Computed values

Ni2AlO4 in Fd-3m; r²SCAN; unit cell volume 529.8 Å³; number of formula units Z 8
tetragonal ordered MgTe0.5Se0.0625S0.4375 in I-4, No. 82; HSEsol; unit cell volume 1753 Å³; number of atoms in the cell 64; volume per atom 27.39 Å³
triclinic Li4Cu2Ag3 in P-1, No. 2; r²SCAN; unit cell volume 131.0 Å³; number of atoms in the cell 9
hexagonal Zr4HgC2Bi in P-6m2, No. 187; GGA-PBEsol; unit cell volume 143.2 Å³; number of formula units Z 1; volume per atom 17.90 Å³
BiSbO2Te2 in Cmmm; PET-OMat-S (machine-learned potential); unit-cell volume (12 atoms) 291.1 Å³
tetragonal Zr3Ni4Ge2Te2 in I-42m, No. 121; r²SCAN; cell volume V (22 atoms) 417.1 Å³; volume per atom 18.96 Å³
orthorhombic lanthanum oxide bromide (LaOBr) in Cmcm, No. 63; r2SCAN+D4; unit-cell volume (12 atoms) 300.6 Å³; volume per atom 25.05 Å³
orthorhombic PbGe7 in Pmm2, No. 25; PET-OMat-S (machine-learned potential); conventional cell volume 209.2 Å³; number of atoms in the cell 8